| compound | space group | method | result |
|---|---|---|---|
| AgCNH₂S₂ | I4̄2d, #122 | r²SCAN | N quadrupolar coupling constant C_Q (absolute value) 2.74 MHz; highest ν_NQR(N) 2.35 MHz; main component V_zz of the EFG tensor at H 3.26 ×10²¹ V/m²; hydrogen electric field gradient (EFG) asymmetry parameter 0.16; H quadrupolar coupling constant C_Q (absolute value) 0.225 MHz; highest ν_NQR(H) 0.178 MHz |
| PdAuGa₄ | P4/mmm, #123 | r²SCAN | Ga quadrupolar coupling constant C_Q (absolute value) 8.82 MHz; highest ν_NQR(Ga) 5.04 MHz |
| KPuMo2O8 | P-3m1 | r²SCAN+U | Mo quadrupolar coupling constant C_Q (absolute value) 0.0094 MHz; highest ν_NQR(Mo) 0.0028 MHz |
| Fe₂RhCu | I4/mmm, #139 | r²SCAN | Cu quadrupolar coupling constant C_Q (absolute value) 13.2 MHz; highest ν_NQR(Cu) 6.62 MHz |
| CaHfZn17 | R3m | r²SCAN | Hf quadrupolar coupling constant C_Q (absolute value) 6.45 MHz; highest ν_NQR(Hf) 1.38 MHz |
| Na2BiSbS4 | P2/m | r²SCAN | Sb quadrupolar coupling constant C_Q (absolute value) 19.6 MHz; highest ν_NQR(Sb) 5.84 MHz |
| CaCrTeO6 | P-31c | r²SCAN | O quadrupolar coupling constant C_Q (absolute value) 6.06 MHz; highest ν_NQR(O) 1.66 MHz |
| Ca₂Ni₃CuAs₄ | P4̄m2, #115 | r²SCAN | Cu quadrupolar coupling constant C_Q (absolute value) 1.62 MHz; highest ν_NQR(Cu) 0.808 MHz |
| KPbBiBr6 | P-31c | r²SCAN+rVV10 | Br quadrupolar coupling constant C_Q (absolute value) 132 MHz; highest ν_NQR(Br) 74.9 MHz |
| InZrS₂ | R3m, #160 | r²SCAN | Zr quadrupolar coupling constant C_Q (absolute value) 9.58 MHz; highest ν_NQR(Zr) 2.87 MHz |
| Ta₂VPtN | P4/mmm, #123 | r²SCAN | V quadrupolar coupling constant C_Q (absolute value) 7.12 MHz; highest ν_NQR(V) 1.53 MHz; main component V_zz of the EFG tensor at N 0.56 ×10²¹ V/m²; nitrogen electric field gradient (EFG) asymmetry parameter 0.00; N quadrupolar coupling constant C_Q (absolute value) 0.275 MHz; highest ν_NQR(N) 0.206 MHz |
| Cs₃La₂BiSe₆ | C2/m, #12 | r²SCAN+rVV10 | Bi quadrupolar coupling constant C_Q (absolute value) 66.5 MHz; highest ν_NQR(Bi) 11.1 MHz |
| Sc₄Co₂CuGa | R3̄m, #166 | r²SCAN | Cu quadrupolar coupling constant C_Q (absolute value) 0.973 MHz; highest ν_NQR(Cu) 0.487 MHz; main component V_zz of the EFG tensor at Ga -0.59 ×10²¹ V/m²; gallium electric field gradient (EFG) asymmetry parameter 0.00; Ga quadrupolar coupling constant C_Q (absolute value) 2.45 MHz; highest ν_NQR(Ga) 1.22 MHz |
| Cs2BiInCl6 | P21/c | r²SCAN+rVV10 | Bi quadrupolar coupling constant C_Q (absolute value) 18.5 MHz; highest ν_NQR(Bi) 3.05 MHz; main component V_zz of the EFG tensor at In 0.98 ×10²¹ V/m²; indium electric field gradient (EFG) asymmetry parameter 0.34; In quadrupolar coupling constant C_Q (absolute value) 18.3 MHz; highest ν_NQR(In) 3.03 MHz |
| NaLiBaGeS₄ | I4̄, #82 | r²SCAN | Li quadrupolar coupling constant C_Q (absolute value) 0.169 MHz; highest ν_NQR(Li) 0.085 MHz; main component V_zz of the EFG tensor at Ba -3.99 ×10²¹ V/m²; barium electric field gradient (EFG) asymmetry parameter 0.00; Ba quadrupolar coupling constant C_Q (absolute value) 22.8 MHz; highest ν_NQR(Ba) 11.4 MHz |
| CaLaSeS | R3m, #160 | r²SCAN+rVV10 | S quadrupolar coupling constant C_Q (absolute value) 0.562 MHz; highest ν_NQR(S) 0.281 MHz |
| BaCaPdO₃ | C2/m, #12 | r²SCAN | Ca quadrupolar coupling constant C_Q (absolute value) 2.07 MHz; highest ν_NQR(Ca) 0.443 MHz |
| LaYGaAl | Amm2, #38 | r²SCAN | Al quadrupolar coupling constant C_Q (absolute value) 2.59 MHz; highest ν_NQR(Al) 0.770 MHz |
| Li3MnSbO6 | C2 | r²SCAN+U | Sb quadrupolar coupling constant C_Q (absolute value) 69.1 MHz; highest ν_NQR(Sb) 20.7 MHz |
| Y₂RhGe₂ | P4/mbm, #127 | r²SCAN | Ge quadrupolar coupling constant C_Q (absolute value) 45.4 MHz; highest ν_NQR(Ge) 7.08 MHz |
| Co₂Pd₆Cu | Fmmm, #69 | r²SCAN | Cu quadrupolar coupling constant C_Q (absolute value) 5.91 MHz; highest ν_NQR(Cu) 3.21 MHz |
| C18H12F4N2S2 | P21/c | r²SCAN+rVV10 | S quadrupolar coupling constant C_Q (absolute value) 26.4 MHz; highest ν_NQR(S) 13.7 MHz |
| CuTeSCl | P2₁/c, #14 | r²SCAN+rVV10 | Cl quadrupolar coupling constant C_Q (absolute value) 13.2 MHz; highest ν_NQR(Cl) 7.24 MHz |
| Ni9CuZn2 | P4/mmm | r²SCAN | Zn quadrupolar coupling constant C_Q (absolute value) 0.164 MHz; highest ν_NQR(Zn) 0.049 MHz |